CsNaSe (space group P4/nmm, tetragonal), electrons
functional: r2SCAN + SOC
maximum power factor divided by relaxation time at 300 K: 4.6 ×10¹⁰ W/(m K² s)
maximum power factor divided by relaxation time at 600 K: 15 ×10¹⁰ W/(m K² s)
maximum power factor divided by relaxation time at 900 K: 26 ×10¹⁰ W/(m K² s)